crystal	symmetry	case	expt.	method	result
orthorhombic ordered Mg2AgIn0.5Ga0.5S4	No. 38	-	-	MN12-SX	E_onset (α = 10 μm⁻¹) 3.906 eV; optical reflectivity at a wavelength of 589 nm 15.32 %; optical constant n at 589 nm 2.286; imaginary refractive index (589 nm) 0.000; optical constant n at 193 nm 2.557; imaginary refractive index (193 nm) 1.010
monoclinic Mg6SeS5	No. 12	hydrogen interstitial	-	r2SCAN with HSE06 band edges	number of unpaired electrons per defect of charge +1 0.00; number of unpaired electrons per defect of charge 0 1; number of unpaired electrons per defect of charge -1 0.00
trigonal Rb3P2Br9	No. 164	-	-	r2SCAN+rVV10 shifted to the HSE06 gap	no(589 nm) 2.77; nc(589 nm) 2.92
tetragonal KBa2IrO4	No. 139	-	-	r²SCAN	Curie-Weiss temperature θCW -36 K
Ac3Re2O10	C2/m	-	-	r²SCAN	conduction-band effective mass 12° off the bc-plane normal 2.3 mₑ; me*[010] 2.5 mₑ; electron effective mass in a direction tilted 12 degrees from the c axis 8.1 mₑ
orthorhombic K2TlInAu4I8	No. 16	-	-	mBJ	hole effective mass (harmonic mean over directions) 1.181 mₑ
hexagonal SrPd4Ga6	No. 187	-	-	r²SCAN	electric field gradient Vzz at Sr -3.39 ×10²¹ V/m²; EFG asymmetry parameter η at the Sr site 0.00; magnitude of e²qQ/h at the Sr site 25.0 MHz; highest Sr NQR frequency 4.17 MHz
monoclinic CsCrP2O7	No. 14	-	-	r2SCAN+U	shear modulus μ 49.4 GPa; Young's modulus (Y) 119 GPa; Poisson's ratio ν 0.21; mass density 3.88 g/cm^3; bulk modulus (K) 68.0 GPa; universal anisotropy index A^U 0.48
Rb2CrI5	Cm	-	-	r2SCAN+U+rVV10	hole effective mass along the b axis 0.80 mₑ; hole eff. mass (3° from a) 1.1 mₑ; hole effective mass at 3° from the c* axis 1.1 mₑ
rhombohedral vanadium(III) oxide	-	(01-12) slab	-	r²SCAN	E_surf 1.4 J/m²
cubic aluminum arsenide	-	-1.5% [110] uniaxial strain	unstrained AlAs (F-43m): smallest direct gap 3.0 eV (approximate)	r²SCAN	theoretical minimum direct energy gap 2.592 eV
tetragonal Na2BaNpF8	No. 119	-	-	r2SCAN+U	convex hull distance ΔE_hull 24 meV/atom; mass density 5.11 g/cm^3